Simulation summary

crystal; space group; theory; result
Ag₃AsK₃Sb; R3m, #160; SOGGA11; "cell volume V (hexagonal axes) 824.0 Å³; number of formula units Z 3"
Pd₂PtSn; P4/mmm, #123; vdW-DF2; "cell volume 75.02 Å³; number of atoms in the cell 4"